Simulation summary

Ag2CdSiSe2S2 (space group C2), Sr on the Ag site by HSE06 -> transition level above valence band (+1/0) 1.69 eV, transition level below conduction band (+1/0) 0.03 eV
Na2RhSbSe4 (space group P2/m), (1,1) superlattice by PET-OMat-S (machine-learned potential) -> formation energy -0.59 eV per atom
Nb2Ni2Sn (space group P42/mnm) by r²SCAN -> magnetic moment 0.08 μB per atom
SrSiN2 (space group Cmce) by SCAN -> formation energy -1.39 eV per atom
SrAuAl4 (space group Cmcm) by r²SCAN -> mean Bader charge (Sr) 1.25 e, mean Bader charge (Au) -3.51 e, mean Bader charge (Al) 0.57 e
Sr3ZnGa (space group Cmcm) by r2SCAN+rVV10 -> quadrupole coupling size (Ga) 4.10 MHz, highest NQR line (Ga) 2.10 MHz
Zr5CSb3 (space group P63/mcm) by r²SCAN -> mean interband ε2 from 800 to 2500 nm 34
SrYCuTe3 (space group Cmcm) by r2SCAN+rVV10 -> field gradient Vzz (Cu) 0.70 ×10²¹ V/m², field gradient's asymmetry (Cu) 0.68, quadrupole coupling size (Cu) 3.73 MHz, highest NQR line (Cu) 2.00 MHz
ScZnGa (space group P-6m2) by r²SCAN -> volume 17.3 Å³ per atom
BaHfV2O8 (space group P-3m1) by PET-OMat-S (machine-learned potential) -> volume 17.3 Å³ per atom
YNiRh2 (space group R-3m) by r²SCAN -> interband ε2 (0.5 eV) 95, interband ε2 (0.75 eV) 80, interband ε2 (1 eV) 67, interband ε2 (1.25 eV) 53, interband ε2 (1.5 eV) 39, interband ε2 (2 eV) 24
MgCd5S3Te3 (space group P3m1) by r²SCAN -> formation energy -0.73 eV per atom
2H-MoS2 (space group P63/mmc), P on S's site next to a vacancy of S by HSE06 -> net spin moment (charge 0) 1 μB, net spin moment (charge -1) 0 μB
Mg2GeBr6 (space group P-31m) by r2SCAN+rVV10 -> electron mass (in the ab plane) 0.57 m_e, electron mass (along c) 6.7 m_e
CsK5Mg6F18 (space group P4/mmm) by r2SCAN+rVV10 -> density 3.53 g/cm³, energy above competing phases 10 meV/atom, cohesive energy 4.68 eV/atom
Ba3Zn5In2O11 (space group F-43m), neutral O vacancy, site 4b at 0.5 0.5 0.5, O-rich by r²SCAN -> unrelaxed formation energy 4.28 eV, change of net moment 0.0 μB